Simulation summary

η6-Sn₄Cu₅, (100) surface by the study of adsorption in BEEF-vdW (on RPBE's structures) -> σ_BEEF-vdW(ΔE_ads(H)) 0.10 eV